Computed values

Crystal & Method & Interlayer binding energy [meV/Å²] & d$_{int}$ [Å] & Dipole-induced potential step at the interface [eV] \\
\hline
PdS2 on MoTeS & r²SCAN+rVV10 & 16.9 & 3.19 & -0.114 \\